DFT results

With r²SCAN+rVV10, we obtain for I4/mmm In(101) on Pnma IrGe(001), fit 2 a W$_{sep}$ of 1.91 J/m^2, a shortest film–substrate distance of 2.65 Å and a Φ(In) − Φ(IrGe) of -0.834 eV. With r²SCAN, we obtain for MgNb2O6 in C2/m a magnitude of e²qQ/h at the Nb site of 55.9 MHz and a highest nuclear quadrupole resonance frequency of niobium of 9.05 MHz. With r²SCAN+rVV10 with HSE06 band edges, we obtain for F-43m InP(110) on I-43d Bi4Si3O12(110) a valence band lineup (InP measured from Bi$_{4}$Si$_{3}$O$_{12}$) of 1.69 eV. With r²SCAN+rVV10, we obtain for melt-quenched amorphous Al$_{2}$MgO$_{4}$ (remark: a learned potential made the glass) a Cahill-Pohl minimum thermal conductivity at 300 K of 1.4 W/m·K, a high-temperature k$_{min}$ from the Cahill model of 1.8 W/m·K, a longitudinal acoustic (LA) sound velocity v$_{LA}$ of 7.74 km/s and a transverse sound velocity of 4.27 km/s. Calculations on LiNbO3-type FeScO$_{3}$ with derived from displacements and Berry phases for the dielectric response (r²SCAN+U) yield an average polar-mode frequency ⟨ω⟩ of 319 cm-1. With r²SCAN+rVV10, we obtain for triclinic Mn$_{2}$VTe$_{5}$ in P1, no. 1 a largest local moment of 3.89 μB, a volume magnetization μ$_{0M}$ of 0.52 T, a magnitude of the spin polarisation P at the Fermi energy of 85 % and an energy change from FM to the most stable non-FM ordering of 44 meV per magnetic atom. With TM, we obtain for tetragonal Ir$_{3}$Ga$_{2}$Al in P4/mmm, no. 123 (+0.75% biaxial strain in the (001) plane) a mean atomic volume of 13.7 Å³/atom. Calculations on BiCu2O2(PO4) in Pnma with HSE yield a size of the largest magnetic moment inside any copper atomic sphere of 0.75 μB and a size of the largest magnetic moment inside any oxygen atomic sphere of 0.14 μB.